Calculated properties

HSE06 + spin-orbit coupling run on In0.0625Al0.875Ga0.0625Sb–InAs heterointerface, pseudomorphic on InAs0.9375Sb0.0625(110) finished: ΔEc (second layer relative to the first layer) = -1.40 eV, ΔEv (first layer relative to the second layer) = 0.312 eV, computed band gap Eg of the first layer = 1.33 eV, computed band gap Eg of the second layer = 0.245 eV
HSE06 run on Br3I4TeV3 (P1) finished: largest unsigned sphere-projected magnetic moment among vanadium sites = 2.01 μB, largest unsigned sphere-projected magnetic moment among tellurium sites = 0.15 μB
r2SCAN+rVV10 run on BrTb (R-3m) finished: second-order elastic constant C11 = 77.6 GPa, second-order elastic constant C12 = 23.2 GPa, second-order elastic constant C13 = 9.9 GPa, second-order elastic constant C33 = 39.7 GPa, second-order elastic constant C44 = 9.8 GPa, second-order elastic constant C14 = 4.7 GPa
r2SCAN run on La2CoIrN (P4/mmm) finished: abs. cross section per particle volume (small sphere in water, 400–700 nm) = 17 μm²/μm³, abs. cross section per particle volume (small sphere in water, 700–1350 nm) = 5.0 μm²/μm³
r2SCAN+rVV10 with HSE06 band edges run on NaI(100) grown on CsAu(110) finished: ΔEv (film relative to the substrate) = -2.22 eV, ΔEc (film relative to the substrate) = 1.18 eV
r2SCAN run on Sr3Zn (P4/mmm) finished: heat of formation = -0.1 eV atom⁻¹
r2SCAN run on AlGe2MgY (P3m1) finished: average Bader charge of Y = 1.73 e, average Bader charge of Mg = 1.57 e, average Bader charge of Al = 1.54 e, average Bader charge of Ge = -2.42 e
r2SCAN run on Au2C3Ti5 (R-3m) finished: total magnetic moment per atom = 0.0 μ_B/atom
HSE06 run on Al4CdO8Zn (C2/m) finished: average bond length from Al to its 4 closest atoms = 1.873 Å
r2SCAN+rVV10 run on Na2S6Sb2U (C2/m) finished: computed bandgap = 0.7 eV
evGW@r2SCAN run on O3SiZn (Amm2), lattice fixed to that of ZnGeO3 finished: computed bandgap = 6.3 eV
r2SCAN run on Ba2In3MgPd4 (P-4m2) finished: shortest Pd–In bond length = 2.71 Å, shortest Mg–Pd bond length = 2.74 Å, shortest Ba–Pd bond length = 3.49 Å
r2SCAN run on SbSi2Zr5 (I4/mcm) finished: shear modulus = 75.0 GPa, Young's modulus of elasticity = 188 GPa, transverse contraction ratio = 0.25, volumetric mass density = 6.51 g/cm3, incompressibility K = 126 GPa, elastic anisotropy index Aᵁ = 0.23
r2SCAN+rVV10 run on HgSe2Zn (R3m) finished: distance to the convex hull = 43 meV atom⁻¹, cohesive energy = 2.46 eV atom⁻¹, volumetric mass density = 6.89 g/cm3, ΔHf (incl. SOC) = -0.506 eV atom⁻¹
r2SCAN with HSE06 band edges run on HfZn2 on GaP(001) (remark: this method failed its lab check) finished: Ec − EF at the interface = 0.90 eV, EF − Ev at the interface = 1.34 eV
r2SCAN+rVV10 with HSE06 band edges run on monolayer Sb2Te3 on Sb(0001) (remark: this method failed a lab check: a barrier's change between two contacts, against spectra) finished: Ec − EF at the interface = -0.240 eV, EF − Ev at the interface = 0.974 eV
HSE06 + spin-orbit coupling run on As2Sr3 (Pnma), hole transport finished: peak thermoelectric power factor per relaxation time at 300 K for a thermopower magnitude of 100 μV/K or more = 4.4 ×10¹⁰ W/(m K² s)
r2SCAN run on Ag3S3Te (P21/m) finished: ωp = 2.30 eV, RMS Fermi velocity = 4.16 ×10⁵ m/s, product of electrical resistivity ρ and carrier mean free path λ = 44.9 ×10⁻¹⁶ Ω m², ωp,min = 0.59 eV, plasma frequency along the direction where it is highest = 3.78 eV, ρ × λ (best axis) = 18.1 ×10⁻¹⁶ Ω m²
r2SCAN run on Ba2In2O10SSi3 (Pca21) finished: second-order elastic constant C44 = 44.0 GPa, second-order elastic constant C55 = 54.1 GPa, second-order elastic constant C66 = 43.0 GPa
r2SCAN run on Ag5SrTi3 (Cmcm) finished: heat of formation = -0.1 eV atom⁻¹
r2SCAN+U run on B2CoO6Sr2 (C2/m), absolute temperature 600 K finished: 50% quantile of the κL-weighted phonon frequency distribution for a 100 nm grain size = 79 1/cm, 90% quantile of the κL-weighted phonon frequency distribution for a 100 nm grain size = 280 1/cm
PET-OMat-S (machine-learned potential) run on SnSi2 (I41/amd), -0.75% biaxial strain in the (001) plane finished: average lattice thermal conductivity at 300 K = 35.95 W m-1 K-1, lattice contribution to the thermal conductivity normal to the c axis at 300 K = 41.49 W m-1 K-1, c-axis lattice thermal conductivity at 300 K = 24.89 W m-1 K-1, mean phonon thermal conductivity κph at 300 K, excluding phonon-isotope scattering = 40.54 W m-1 K-1
HSE06 run on Cs2PtSTe (Imm2) finished: highest Γ-point phonon frequency of the simulation cell = 300.9 1/cm
r2SCAN run on InLi2S4Sc (P2/m) finished: r2SCAN gap without SOC = 1.74 eV
GW (G0W0 from r2SCAN) run on Cu2S3Si (Imm2) finished: QP renormalization factor Z_VBM = 0.71, quasiparticle weight at the conduction band minimum = 0.75
r2SCAN run on GaMn2Se4 (Fd-3m) finished: interband contribution to ε2 at 0.5 eV = 21, interband contribution to ε2 at 0.75 eV = 13, interband contribution to ε2 at 1 eV = 8.5, interband contribution to ε2 at 1.25 eV = 7.1, interband contribution to ε2 at 1.5 eV = 5.1, interband contribution to ε2 at 2 eV = 2.5
r2SCAN run on BaMgO4Si (P63) finished: powder SHG coefficient = 0.79 pm/V, maximum second-order NLO coefficient d for co-polarized fundamental and SH waves = 1.31 pm/V, Miller's rule coefficient Δ = 0.136 pm/V
r2SCAN run on As2CaFeNi (I-4m2) finished: Fe 3d orbital occupancy per atom = 6.8, barycentre of the filled part of the Fe 3d band referenced to the Fermi energy = -2.79 eV, Ni 3d orbital occupancy per atom = 8.9, barycentre of the filled part of the Ni 3d band referenced to the Fermi energy = -2.02 eV, As 4s orbital occupancy per atom = 1.7, barycentre of the filled part of the As 4s band referenced to the Fermi energy = -11.89 eV
r2SCAN+rVV10 with HSE06 band edges run on chalcopyrite CdSb2Si, Sb vacancy defect (remark: further charges may be stable) finished: number of unpaired electrons in the -1 charge state = 0.00, number of unpaired electrons in the -2 charge state = 1
r2SCAN+rVV10 run on C4H14N16O2 (P-1) finished: effective electron mass at 7° to the a direction = 17 m_0
r2SCAN run on AsCa4Sn (P4/mmm) finished: average Bader charge of Ca = 1.32 e, average Bader charge of Sn = -2.85 e, average Bader charge of As = -2.43 e
r2SCAN+rVV10 run on Br2Cl4NaSb (P42/m) finished: heat of formation = -1.1 eV atom⁻¹